Computed values

[HSE] amorphous Sb20Ge17Te54.8S8.2 (remark: a learned potential made the glass): calculated electronic gap not counting tail states = 1.328 eV
[HSE] amorphous germanium-selenium (27 at.% Ge and 73 at.% Se) (remark: a learned potential made the glass): calculated electronic gap not counting tail states = 2.354 eV